Calculated properties

Ca2LaScSe4 (P2/m) by r²SCAN+rVV10 → permittivity at 633 nm (ε1) 1.9, permittivity at 633 nm (ε2) 2.0
MgPaSbO$_{6}$ (P-31c) by r²SCAN → field gradient Vzz (Sb) 2.22 ×10²¹ V/m², field gradient's asymmetry (Sb) 0.00, quadrupole coupling size (Sb) 29.2 MHz, highest NQR line (Sb) 8.76 MHz, field gradient Vzz (O) 7.85 ×10²¹ V/m², field gradient's asymmetry (O) 0.45
Y$_{6}$Ag$_{2}$Zn (Immm) by r²SCAN → interband ε2 (0.5 eV) 69, interband ε2 (0.75 eV) 46, interband ε2 (1 eV) 33, interband ε2 (1.25 eV) 27, interband ε2 (1.5 eV) 25, interband ε2 (2 eV) 16
2D heterostructure Mo$_{0.25}$W$_{0.75}$S$_{2}$/HfSeS by r²SCAN+rVV10 → binding energy 15.80 meV/Å², spacing 3.353 Å, interface dipole -0.025 eV
TiCrTc2 (Fm-3m) by r²SCAN → mean ε2 of the transitions between bands from 800 to 2500 nm 92.2, mean absorption of a small sphere in water from 700 to 1350 nm 2.6 μm² per μm³, mean absorption of a small sphere in water from 400 to 700 nm 8.2 μm² per μm³
Rb$_{2}$MoOBr$_{5}$ (I4mm) by r²SCAN+U+rVV10 shifted to the HSE06 gap → calculated onset above band gap 0.11 eV, onset of direct absorption at 10 per μm 2.94 eV, direct absorption at 589 nm 0.00 per μm, efficiency of an ideal solar cell 0.5 μm thick by direct absorption 9.2 %
BaCaFeSe$_{3}$ (Cmcm) by HSE06 → calculated least direct gap 2.50 eV
NiSeS (P3m1) by r²SCAN+rVV10 → field gradient Vzz (Ni) 0.93 ×10²¹ V/m², field gradient's asymmetry (Ni) 0.00, quadrupole coupling size (Ni) 3.65 MHz, highest NQR line (Ni) 1.82 MHz, field gradient Vzz (Se) 4.48 ×10²¹ V/m², field gradient's asymmetry (Se) 0.00
Yb$_{5}$Fe$_{4}$Al$_{17}$Si$_{6}$ (P4/mmm) by r²SCAN → states at the Fermi level 0.39 per eV per atom
Ca$_{2}$HgPb (Fm-3m) by PBEsol → volume 27.5 Å³/atom
CaFe0.25Mg0.75Si2O6 (C2/c), random alloy by r²SCAN+U → mixing energy 0.6 meV/atom, interaction parameter 0.034 eV per shared site, density 3.37 g/cm³, volume above Vegard's law 0.0 %
MgZnPb$_{2}$As$_{4}$ (I-4), +2.4% uniaxial strain along [100], other dimensions held by r²SCAN → lowest optical phonon at the zone centre (negative if imaginary) 50.53 cm⁻¹
Sc$_{2}$SbTe (P6$_{3}$/mmc) by r²SCAN → volume 25.6 Å³/atom
ML MoTe$_{2}$/NiAl (110) by r²SCAN+rVV10 with HSE06 band edges (remark: this method failed a lab check: a barrier's change between two contacts, against spectra) → electron barrier 0.560 eV, hole barrier 0.815 eV
Sc2S3-type Lu$_{2}$Se$_{3}$, at 300 K by r²SCAN+rVV10 → lattice thermal conductivity (a) 3.1 W/(m K), lattice thermal conductivity (b) 3.0 W/(m K), lattice thermal conductivity (c) 3.0 W/(m K)
film of tetragonal HfO$_{2}$ (001) on WC (10-10) by r²SCAN+rVV10 (remark: this method missed its lab check) → electronic permittivity of the film along the normal 4.45
ScFe$_{2}$B$_{2}$ (I4/mmm) by r²SCAN + spin-orbit coupling → magnetic anisotropy constant 1.27 MJ/m³, magnetic anisotropy energy 0.21 meV per magnetic atom, magnetic anisotropy field 4.2 T, magnetic hardness parameter 1.65, bound on the energy product 118 kJ/m³, spin magnetisation 0.77 T
KPaVO$_{5}$ (C2/c) by r²SCAN → other spins edge below the valence band top 2.92 eV, other spins edge above the conduction band bottom 0.52 eV
cotunnite HfO$_{2}$, n-type conduction by HSE06 + spin-orbit coupling → Seebeck coefficient at 600 K (doping 1e+18 per cm³) -568 μV/K, Seebeck coefficient at 600 K (doping 1e+19 per cm³) -370 μV/K, Seebeck coefficient at 600 K (doping 1e+20 per cm³) -182 μV/K, Seebeck coefficient at 600 K (doping 1e+21 per cm³) -50 μV/K
Mg$_{2}$FeI$_{6}$ (C2/m) by r²SCAN+U+rVV10 → volume 33.6 Å³/atom
Sn$_{7}$Ge (Cm) by HSE06 (remark: doubtful: it includes the strain energy of another functional's geometry) → energy of formation 0.04 eV/atom
BaZnGaGe2 (I-4m2) by r²SCAN → field gradient Vzz (Ba) 2.85 ×10²¹ V/m², field gradient's asymmetry (Ba) 0.00, quadrupole coupling size (Ba) 16.3 MHz, highest NQR line (Ba) 8.14 MHz, field gradient Vzz (Zn) -0.35 ×10²¹ V/m², field gradient's asymmetry (Zn) 0.00
Pt$_{4}$S$_{5}$Se$_{3}$ (Pm) by r²SCAN+D3(BJ)-ATM+SOC → energy of formation -0.49 eV/atom
Ba$_{2}$Ag$_{4}$Zn$_{3}$Al (P-4m2) by r²SCAN → wavelength (dip in reflectance) 650 nm, reflectance (dip in reflectance) 69 %